Calculated properties

[r2SCAN shifted to the HSE06 gap] LaPuCd2As2O2 in P4mm, tetragonal: refractive index at 589 nm (E ⊥ c) = 3.43, refractive index n in the crystallographic c direction at λ = 589 nm = 3.40
[r2SCAN+rVV10 with HSE06 band edges] Mg4ZnSe5 in R3m, V on Mg's site, site 3a at 0 0 0.4: spectral width of the emission at T = 300 K (h⁺ capture, initial q = 0) = 0.38 eV
[HSE06 hybrid DFT] Cs2Ag2ThSe4 in C2/m, monoclinic: calculated Eg^dir = 1.93 eV, calculated SOC-corrected band gap = 1.90 eV, calculated minimum direct band gap with spin-orbit coupling = 1.90 eV
[HSE06 hybrid DFT] Cs2CaCl3F in Immm, orthorhombic: calculated energy band gap = 6.80 eV
[r2SCAN with HSE06 band edges] Ga4As3P in P-43m, Ga vacancy: E(-2/-3) - E_VBM = 0.80 eV, E_CBM - E(-2/-3) = 0.87 eV
[HSE06+D3] C2H8BrNOGe in P-1, triclinic, at p = 4.5 GPa: average volume per atom = 9.1 Å³/atom
[r2SCAN meta-GGA] Sm3NiAlS7 in P63 (remark: 4f levels left out): energy above the hull (EAH) = 0.0 meV per atom, mass density = 4.98 g cm⁻³, net magnetic moment excluding 4f moments = 0.00 μB per formula unit
[r2SCAN meta-GGA] Pd2RhSb in F-43m: formation enthalpy = -0.31 eV per atom
[HSE06 hybrid DFT] Cs2LiNp2S6 in C2/m, monoclinic: calculated energy band gap = 0.89 eV
[r2SCAN+rVV10] Ba2InTiS5 in Cmc21, orthorhombic, temp. 300 K: median vg of heat-carrying phonons along the κ_max direction = 1.8 km s⁻¹, median phonon scattering time for heat-carrying modes in the direction of best heat conduction = 7.6 ps
[r2SCAN meta-GGA] Nb12MoO33 in P1, triclinic: Fröhlich polaron constant α of conduction electrons = 2.31, electron polaron binding energy Ep = 195 meV, effective LO phonon energy ħω_LO = 81 meV
[r2SCAN meta-GGA] K4AgF5 in I4/m: electron effective mass for density of states calculations = 0.64 mₑ, effective density of states in the conduction band at 300 K = 1.3e+19 cm⁻³, energy separation to the next conduction band = 3.89 eV, effective mass of a hole (m*h) = 4.0 mₑ, hole DOS effective mass = 14 mₑ, hole effective density of states (Nv) at 300 K = 1.3e+21 cm⁻³
[r2SCAN meta-GGA] ScCuGa2 in Cmcm: ħΩ_p = 4.2 eV, square root of the mean-square Fermi velocity = 0.53 ×10⁶ m/s, ω_log = 16 meV, Allen–Dynes root-mean-square phonon frequency ω2 = 19 meV, electron-phonon coupling constant λ times mean square phonon energy = 120 meV², phonon energy at which the cumulative electron-phonon coupling λ(ω) reaches half its total = 17 meV
[r2SCAN meta-GGA] BaSrIn in I4mm: saturation magnetization = 0.035 T, DOS spin polarization at EF = 32 %
[r2SCAN+rVV10] amorphous Al50Bi50 oxide (remark: a learned potential made the glass): specific heat capacity in the harmonic approximation at 500 K = 0.388 J g⁻¹ K⁻¹, specific heat capacity in the harmonic approximation at 600 K = 0.402 J g⁻¹ K⁻¹
[r2SCAN meta-GGA] Zr2MnFe3 in R-3m, rhombohedral: magnetization μ_0M (r2SCAN) = 0.91 T, magnetocrystalline anisotropy field from self-consistent r2SCAN calculations = 1.4 T, upper bound on (BH)_max from self-consistent r2SCAN = 165 kJ/m³, magnetic hardness parameter κ (self-consistent r2SCAN) = 0.88
[r2SCAN+rVV10] TaNi2TeSe2 in P21/m, monoclinic: number of electrons in occupied 5p states per Te atom = 4.3, DOS-weighted average of E − EF over occupied Te 5p states = -3.54 eV, number of electrons in occupied 4p states per Se atom = 4.4, DOS-weighted average of E − EF over occupied Se 4p states = -3.94 eV
[r2SCAN meta-GGA] ordered Ba0.2Ca0.8Zn in P4/mmm, tetragonal: Ba-site Vzz = -11.1 ×10²¹ V/m², asymmetry parameter of the electric field gradient at Ba = 0.00, Ba NQCC (absolute value) = 63.2 MHz, position of the highest-frequency peak in the barium NQR spectrum = 31.6 MHz
[HSE06 hybrid DFT] Sn3Te4 in R-3m, rhombohedral: average volume per atom = 32.3 Å³/atom
[r2SCAN meta-GGA] ordered Ga0.75Al0.25N in P-43m, cubic, neutral Ga-site vacancy (VGa), at the Ga-rich extreme: E_f (unrelaxed) = 7.96 eV, Δμ_tot = 3 μ_B
[r2SCAN+rVV10 with HSE06 band edges] Sr2Si2Se5 in P21/c, monoclinic, substitutional O on the Se site (OSe), 4e site, x = 0.09, y = 0.08, z = 0.94, in the growth limit that most favours the defect: defect formation energy E^f for a mid-gap Fermi level = 0.98 eV
[r2SCAN meta-GGA] SrMgPdAg in R3m: product of resistivity and electron mean free path along the least favourable axis = 22.0 ×10⁻¹⁶ Ω m²
[r2SCAN meta-GGA] Sc5Ni4Al in P4/mmm, tetragonal: elastic modulus c11 = 166 GPa, elastic modulus c12 = 76.1 GPa, elastic modulus c13 = 85.0 GPa, elastic modulus c33 = 140 GPa, elastic modulus c44 = 55.9 GPa, elastic modulus c66 = 57.1 GPa
[r2SCAN+rVV10 shifted to the HSE06 gap] ThRhBi in F-43m, cubic: n(0) = 4.29, electronic dielectric constant = 18.4, 589 nm refractive index = 5.28, photon energy at which the direct absorption coefficient reaches 1 μm⁻¹ = 1.16 eV, calculated optical absorption onset relative to Eg = 0.14 eV, photon energy at which the direct absorption coefficient reaches 10 μm⁻¹ = 1.62 eV